At the r2SCAN+rVV10 level, Mg2Mn2S3Se [R3m] (remark: not the ground state) shows a cell volume V (hexagonal axes) of 553.1 Å³ and a number of formula units Z of 3.
According to PBEsol, ZrNbZn4 [F-43m] has a volume of the unit cell (24 atoms) of 366.0 Å³.
At the PBE level, Pt2GeSi [Pm] shows a unit cell volume of 187.9 Å³, a number of formula units Z of 3 and a volume per atom of 15.66 Å³.
According to r2SCAN, IrPdB [P21/m] has a unit cell volume of 75.24 Å³, a number of atoms in the cell of 6 and a volume per atom of 12.54 Å³.
According to PBE, zincblende gallium mononitride has a unit-cell volume of 94.15 Å³ and a number of atoms in the cell of 8.
At the r2SCAN level, Ti2MnIr2CuGa2 [P-4m2] shows a conventional cell volume (8 atoms) of 112.7 Å³.
At the r2SCAN+D4 level, BaLuO6Br [P312] shows a conventional cell volume (9 atoms) of 139.9 Å³.
According to r2SCAN+U, MnFe3Nb8O24 [P2] has a unit cell volume of 418.3 Å³ and a number of atoms in the cell of 36.
According to r2SCAN+rVV10, Sn2GeO6 [P42/mnm] has a volume of the conventional unit cell (18 atoms) of 198.5 Å³.
At the AM05 level, W2C [P-31m] shows a unit cell volume of 110.9 Å³, a number of formula units Z of 3 and a volume per atom of 12.32 Å³.
According to PET-OMat-S+D3(BJ) (machine-learned potential), SnSi2Ge3 [Imm2] has a volume of the unit cell of 281.8 Å³ and a number of atoms in the cell of 12.
At the PET-OMat-S (machine-learned potential) level, CeCuZn [Imm2] shows a volume of the conventional unit cell (Z = 4) of 233.2 Å³.
At the r2SCANh level, CoSi31B16P16 [C2] shows a unit cell volume (128 atoms) of 1934 Å³ and a volume per atom of 15.11 Å³.
At the PET-OMat-S (machine-learned potential) level, SrSiP2 [I-42d] shows a conventional cell volume of 371.0 Å³, a number of atoms in the cell of 16 and a volume per atom of 23.19 Å³.
According to r2SCAN, Hf10ZnCd [I4/mmm] has a unit cell volume of 516.7 Å³ and a number of formula units Z of 2.
According to r2SCAN, Mo2RhAl [P4/mmm] has a unit-cell volume of 59.07 Å³ and a number of formula units Z of 1.
At the LDA level, Sc2AlN [P63/mmc] shows a conventional cell volume (Z = 2) of 123.2 Å³.
According to r2SCAN, Ca2Pt4ZnAl3 [P-4m2] has a volume of the conventional unit cell (10 atoms) of 184.2 Å³.
According to HSE06, SbTe [I4/mmm] has a unit-cell volume (8 atoms) of 250.5 Å³.
According to PET-OMAD-S (machine-learned potential), Pt2Ni6GeSi7 [Pm] has a conventional cell volume of 204.4 Å³ and a number of atoms in the cell of 16.
At the r2SCAN level, Pd6S [P-31c] shows a volume of the unit cell of 214.9 Å³, a number of formula units Z of 2 and a volume per atom of 15.35 Å³.
At the r2SCAN level, RhPb4 [I422] shows a unit-cell volume (Z = 2) of 264.8 Å³.
At the PET-MAD-S 1.6+D3(BJ) (machine-learned potential) level, Cd3MgZn2Se5Te [Cm] shows a cell volume V of 642.7 Å³, a number of formula units Z of 2 and a volume per atom of 26.78 Å³.
At the PBEsol level, CsK3Se6 [Cm] shows a cell volume of 614.9 Å³ and a number of atoms in the cell of 20.